Calculated properties

Formula  Symmetry  Theory  Result
C15 ScAl2  -  DFT (PBEsol)  unit cell volume 426.4 Å³; number of atoms in the cell 24
Sn4S2SeTe  R3m  MACE-MPA-0 (machine-learned potential)  unit cell volume (hexagonal axes, 24 atoms) 661.2 Å³; volume per atom 27.55 Å³
tetragonal TiCo5Pt4  #123  PET-OMat-S (machine-learned potential)  unit cell volume (Z = 1) 134.4 Å³
rhombohedral SnB2TiS6  #148  DFT (PBEsol)  unit cell volume (hexagonal axes, Z = 3) 585.6 Å³
cubic perovskite rubidium tin iodide  -  PET-OMAD-S (machine-learned potential)  unit cell volume (Z = 1) 228.0 Å³; volume per atom 45.60 Å³
cubic Mg3CrS4  #221  DFT (r2SCAN)  unit cell volume 138.1 Å³; number of atoms in the cell 8; volume per atom 17.26 Å³
cubic Ti6ZnSn  #200  DFT (r2SCAN)  unit cell volume (8 atoms) 136.5 Å³; volume per atom 17.06 Å³
tetragonal CsRbCo2F8  #129  PBE+U  unit cell volume 394.6 Å³; number of formula units Z 2; volume per atom 16.44 Å³
hexagonal Rh5Ir4B  #187  DFT (r2SCAN)  unit cell volume (Z = 1) 132.7 Å³
tetragonal Nb2VGe2  #127  DFT (PBEsol)  unit cell volume 155.8 Å³; number of formula units Z 2
trigonal Eu5Nb4O15  #164  DFT (r2SCAN)  unit cell volume (Z = 1) 314.4 Å³
CsKInBi  R3m  HSE12  unit cell volume (hexagonal axes) 540.5 Å³; number of formula units Z 3
trigonal germanium diselenide  #164  rev-vdW-DF2  unit cell volume (Z = 1) 68.84 Å³
TlMo3S3  P63/m  r2SCAN+rVV10  unit cell volume (Z = 2) 287.4 Å³
rhombohedral LuFe2O4  #166  rev-vdW-DF2  unit cell volume (hexagonal axes) 253.1 Å³; number of formula units Z 3
Sc4PdZnGa2  R-3m  DFT (r2SCAN)  unit cell volume (hexagonal axes, Z = 3) 442.8 Å³
cubic V6AuSn  #200  DFT (r2SCAN)  unit cell volume (Z = 1) 121.7 Å³
cubic Be2Si  #225  DFT (r2SCAN)  unit cell volume 147.5 Å³; number of formula units Z 4
CdZn3Se3Te  Cm  DFT (PBEsol)  unit cell volume (16 atoms) 401.3 Å³
cubic Mg2NiZn  #225  DFT-LDA  unit cell volume (Z = 4) 232.5 Å³; volume per atom 14.53 Å³
orthorhombic Zr4CN3  #38  DFT (r2SCAN)  unit cell volume 202.0 Å³; number of atoms in the cell 16
monoclinic BiRhRuO6  #13  r2SCAN+rVV10  unit cell volume 414.7 Å³; number of atoms in the cell 36; volume per atom 11.52 Å³
tetragonal copper(I) tetrabromoaluminate  #82  PET-OMat-S (machine-learned potential)  unit cell volume 386.5 Å³; number of formula units Z 2
trigonal V6CN2  #149  DFT (r2SCAN)  unit cell volume (Z = 1) 94.14 Å³